DFT results

When HfCrRuAl (F-43m) is calculated with WC, the largest local magnetic moment (spin contribution) is 2.771 Bohr magnetons.

When HgEu3STe3 (R3m) (+2% isotropic strain within the (11-20) plane) is calculated with HSE06, the largest local magnetic moment (spin contribution) is 6.964 Bohr magnetons.